r²SCAN gives NH4NaLi2Lu3Be2F17 (space group R3, rhombohedral) a strain at the best match to GaN(0001) that keeps its symmetry of 1.0 %, a smallest cell that fits GaN(0001) within 2% of 26 Å², a strain at the best simple match to GaN(0001) that keeps its symmetry of 1.0 % and a strain at the best simple match to GaN(0001) of 1.0 %.